formula & symmetry & functional & result \\
\hline
In$_{10}$N$_2$AsP$_5$Sb$_2$ & Pm, #6 & PBEsol & cell volume (20 atoms) 503.3 Å³ \\
OsBe2 & Fd-3m & PBE & cell volume 232.6 Å³; number of atoms in the cell 24 \\
Pb$_3$SnLa$_4$O$_4$ & I4mm, #107 & rev-vdW-DF2 & cell volume (Z = 2) 571.1 Å³; volume per atom 23.80 Å³ \\
AgAlSeTe & I212121 & PBEsol & cell volume 430.5 Å³; number of formula units Z 4 \\
Ag$_2$BaSiTe$_2$Se$_2$ & C2, #5 & r²SCAN+rVV10 & cell volume (16 atoms) 455.4 Å³ \\
zinc-blende Si$_{0.5}$Ge$_{0.5}$ & - & PBEsol & cell volume (8 atoms) 169.8 Å³; volume per atom 21.22 Å³ \\
Rh$_3$Ca$_2$As$_4$ & Fmmm, #69 & r2SCAN & cell volume 697.0 Å³; number of formula units Z 4; volume per atom 19.36 Å³ \\
silver zinc tin sulfide & Pc, #7 & r²SCAN+rVV10 & cell volume 362.7 Å³; number of formula units Z 2 \\
C$_{13}$H$_{18}$F$_3$NO$_4$ & P2$_1$, #4 & r²SCAN+rVV10 & cell volume (Z = 2) 663.8 Å³; volume per atom 8.510 Å³ \\
Sn$_2$HfO$_6$ & Pbcn, #60 & r²SCAN+rVV10 & cell volume (36 atoms) 428.4 Å³ \\
Mg$_3$Ge & P6$_3$/m, #176 & PBEsol & cell volume (8 atoms) 162.9 Å³ \\
Sn$_2$Cu$_2$Eu & C2/m, #12 & PBEsol & cell volume 208.1 Å³; number of formula units Z 2 \\